{"compound": "orthorhombic Al₇Ni₅La", "space_group": "Imm2", "method": "r2SCAN", "reflectance at 450 nm [%]": 51, "reflectance at 550 nm [%]": 48, "reflectance at 633 nm [%]": 51, "reflectance at 650 nm [%]": 52}
{"compound": "monoclinic GaTi₃C", "space_group": "C2/m", "method": "r2SCAN", "reflectance at 450 nm [%]": 43, "reflectance at 550 nm [%]": 46, "reflectance at 633 nm [%]": 47, "reflectance at 650 nm [%]": 47}
{"compound": "AuSn2Bi", "space_group": "R3m", "method": "r²SCAN+rVV10", "reflectance at 450 nm [%]": 72, "reflectance at 550 nm [%]": 75, "reflectance at 633 nm [%]": 78, "reflectance at 650 nm [%]": 78}
{"compound": "ScZnGaSn", "space_group": "Pmmm", "method": "r2SCAN", "reflectance at 450 nm [%]": 65, "reflectance at 550 nm [%]": 68, "reflectance at 633 nm [%]": 66, "reflectance at 650 nm [%]": 66}
{"compound": "cubic GaFe₄Zr", "space_group": "F4̄3m", "method": "r2SCAN", "reflectance at 450 nm [%]": 49, "reflectance at 550 nm [%]": 57, "reflectance at 633 nm [%]": 55, "reflectance at 650 nm [%]": 54}
{"compound": "tetragonal AlCu₄Sr₂Si₃", "space_group": "P4̄m2", "method": "r2SCAN", "reflectance at 450 nm [%]": 35, "reflectance at 550 nm [%]": 49, "reflectance at 633 nm [%]": 55, "reflectance at 650 nm [%]": 56}
{"compound": "cubic Cu₅Gd", "space_group": "F4̄3m", "method": "r2SCAN", "reflectance at 450 nm [%]": 56, "reflectance at 550 nm [%]": 55, "reflectance at 633 nm [%]": 60, "reflectance at 650 nm [%]": 59}
{"compound": "Zr4Ir3Pd", "space_group": "Pm", "method": "r2SCAN", "reflectance at 450 nm [%]": 51, "reflectance at 550 nm [%]": 49, "reflectance at 633 nm [%]": 50, "reflectance at 650 nm [%]": 50}
{"compound": "hexagonal Al₃PtLa₂", "space_group": "P6₃/mmc", "method": "r2SCAN", "reflectance at 450 nm [%]": 58, "reflectance at 550 nm [%]": 59, "reflectance at 633 nm [%]": 56, "reflectance at 650 nm [%]": 56}
{"compound": "hexagonal Zr₂AsTe", "space_group": "P6₃/mmc", "method": "r2SCAN", "reflectance at 450 nm [%]": 38, "reflectance at 550 nm [%]": 39, "reflectance at 633 nm [%]": 45, "reflectance at 650 nm [%]": 45}
{"compound": "Nb7B4C4", "space_group": "Immm", "method": "r2SCAN", "reflectance at 450 nm [%]": 53, "reflectance at 550 nm [%]": 57, "reflectance at 633 nm [%]": 56, "reflectance at 650 nm [%]": 56}
{"compound": "tetragonal Ga₃MgY", "space_group": "I4̄m2", "method": "r2SCAN", "reflectance at 450 nm [%]": 52, "reflectance at 550 nm [%]": 60, "reflectance at 633 nm [%]": 58, "reflectance at 650 nm [%]": 58}
{"compound": "tetragonal NiCr", "space_group": "P4/mmm", "method": "r2SCAN", "reflectance at 450 nm [%]": 66, "reflectance at 550 nm [%]": 64, "reflectance at 633 nm [%]": 57, "reflectance at 650 nm [%]": 56}
{"compound": "orthorhombic CoMn₃", "space_group": "Immm", "method": "r2SCAN", "reflectance at 450 nm [%]": 54, "reflectance at 550 nm [%]": 55, "reflectance at 633 nm [%]": 52, "reflectance at 650 nm [%]": 51}
{"compound": "orthorhombic ordered Mg₁.₅Zn₁.₅In₄", "space_group": "Immm", "method": "r2SCAN", "reflectance at 450 nm [%]": 85, "reflectance at 550 nm [%]": 83, "reflectance at 633 nm [%]": 80, "reflectance at 650 nm [%]": 81}
{"compound": "tetragonal ZnRuNi₂N", "space_group": "P4/mmm", "method": "r2SCAN", "reflectance at 450 nm [%]": 40, "reflectance at 550 nm [%]": 48, "reflectance at 633 nm [%]": 52, "reflectance at 650 nm [%]": 52}
{"compound": "Ca2YIn9", "space_group": "P4/mmm", "method": "r2SCAN", "reflectance at 450 nm [%]": 78, "reflectance at 550 nm [%]": 80, "reflectance at 633 nm [%]": 81, "reflectance at 650 nm [%]": 81}
{"compound": "cubic ZnRhNiMg", "space_group": "F4̄3m", "method": "r2SCAN", "reflectance at 450 nm [%]": 55, "reflectance at 550 nm [%]": 59, "reflectance at 633 nm [%]": 60, "reflectance at 650 nm [%]": 60}
{"compound": "tetragonal ZnScY", "space_group": "I4mm", "method": "r2SCAN", "reflectance at 450 nm [%]": 49, "reflectance at 550 nm [%]": 51, "reflectance at 633 nm [%]": 50, "reflectance at 650 nm [%]": 50}
{"compound": "Rh2CrGa", "space_group": "P4/mmm", "method": "r2SCAN", "reflectance at 450 nm [%]": 48, "reflectance at 550 nm [%]": 53, "reflectance at 633 nm [%]": 53, "reflectance at 650 nm [%]": 53}
{"compound": "monoclinic Ga₈Zn₃Sr₃", "space_group": "C2/m", "method": "r2SCAN", "reflectance at 450 nm [%]": 60, "reflectance at 550 nm [%]": 64, "reflectance at 633 nm [%]": 67, "reflectance at 650 nm [%]": 67}
{"compound": "Sc6FeGa2", "space_group": "P-62m", "method": "r2SCAN", "reflectance at 450 nm [%]": 42, "reflectance at 550 nm [%]": 42, "reflectance at 633 nm [%]": 46, "reflectance at 650 nm [%]": 47}
{"compound": "rhombohedral SnInRh₃Se₂", "space_group": "R3̄m", "method": "r2SCAN", "reflectance at 450 nm [%]": 40, "reflectance at 550 nm [%]": 43, "reflectance at 633 nm [%]": 51, "reflectance at 650 nm [%]": 53}
{"compound": "YThAl6", "space_group": "P-6m2", "method": "r2SCAN", "reflectance at 450 nm [%]": 63, "reflectance at 550 nm [%]": 71, "reflectance at 633 nm [%]": 65, "reflectance at 650 nm [%]": 65}